Computed values

Zn2CdO3 (space group No. 9)
functional: strained cells' stresses (r2SCAN+rVV10)
longitudinal modulus used as AMSET input: 175 GPa

AuScS2 (space group R-3m)
functional: strained cells' stresses (r2SCAN)
longitudinal modulus used as AMSET input: 96 GPa